First-principles data

Calculations on Pd4Au2Zn3 [C2/m] with DFT (r2SCAN) yield a ρλ along the worst axis of 11.6 ×10⁻¹⁶ Ω m². With DFT (r2SCAN), we obtain for LaPdCuGa [R3m] a ρλ along the worst axis of 36.0 ×10⁻¹⁶ Ω m².